First-principles data

r2SCAN gives La2RuPN (P4/nmm) an interband contribution to ε2 at 3 eV of 8.2 and an interband contribution to ε2 at 5 eV of 10.

r2SCAN predicts that ThNiSi (I41md) has an interband contribution to ε2 at 0.5 eV of 56, an interband contribution to ε2 at 0.75 eV of 42, an interband contribution to ε2 at 1 eV of 41, an interband contribution to ε2 at 1.25 eV of 20, an interband contribution to ε2 at 1.5 eV of 16 and an interband contribution to ε2 at 2 eV of 21.